First-principles data

- hexagonal lanthanum oxysulphide (P-3m1): DFT-PBEsol unit cell volume (5 atoms) 95.96 Å³, volume per atom 19.19 Å³
- Si5CGe4 (R3m): DFT-HSE06 unit cell volume (hexagonal axes) 572.3 Å³, number of formula units Z 3
- NiTi2 (Fm-3m): vdW-DF2 volume of the conventional unit cell 208.5 Å³, number of atoms in the cell 12
- chalcopyrite CdSiAs2 (I-42d): r²SCANh conventional cell volume (Z = 4) 380.5 Å³
- Ba2TaSnO6 (P4/mmm): SevenNet-0 (machine-learned potential) unit-cell volume 293.7 Å³, number of atoms in the cell 20, volume per atom 14.68 Å³
- Sc2Ti2As3 (I213): DFT-PBEsol unit cell volume 478.2 Å³, number of formula units Z 4
- La4PbAsTe2 (P2/m): r²SCAN+rVV10 unit-cell volume (8 atoms) 267.3 Å³
- SrPd2Ge2 (I4/mmm): DFT-HSE06 cell volume V (Z = 2) 199.7 Å³
- Mn3CoGa2 (Cmmm): DFT-r2SCAN cell volume V (Z = 2) 163.8 Å³, volume per atom 13.65 Å³
- Sc4BiSb3 (Cmmm): DFT-PBEsol unit cell volume 397.8 Å³, number of atoms in the cell 16, volume per atom 24.86 Å³
- Mg13Ga2 (P-1): DFT-r2SCAN unit-cell volume 329.1 Å³, number of atoms in the cell 15, volume per atom 21.94 Å³
- Cd3AsSb (Pm-3m): SevenNet-0 (machine-learned potential) unit-cell volume 146.6 Å³, number of atoms in the cell 5, volume per atom 29.32 Å³
- V3MoRu2 (P4/mmm): DFT-r2SCAN volume of the conventional unit cell (6 atoms) 82.02 Å³, volume per atom 13.67 Å³
- fcc nickel: MS2 volume of the unit cell (4 atoms) 41.47 Å³
- TaPt3 (P63/mmc): DFT-r2SCAN volume of the conventional unit cell 124.8 Å³, number of atoms in the cell 8, volume per atom 15.60 Å³
- Sc2GeSb2S7 (P-3m1): rev-vdW-DF2 cell volume V 268.4 Å³, number of formula units Z 1